Calculated properties

orthorhombic Ag2BrNO3 (space group Pnma), silver vacancy, 4c (0.26, 0.25, 0.97)
functional: r2SCAN with HSE06 band edges
remark: further charges may be stable; By its imaginary polar vibration the perfect crystal would distort at 0 K, and these numbers are for the undistorted form
acceptor ionization energy (-/0): 0.97 eV
trap depth Ec − Et (-/0): 2.15 eV